Calculated properties

scandium gallium sulfide (Sc3GaS6) (space group No. 36) by r²SCAN shifted to the HSE06 gap → computed absorption onset relative to the band gap 0.27 eV, direct absorption edge (α = 10 μm⁻¹) 3.26 eV, direct absorption coefficient at 589 nm 0.00 per μm, ideal solar conversion efficiency of a 0.5 micron thick PV cell without phonon-assisted absorption 7.0 %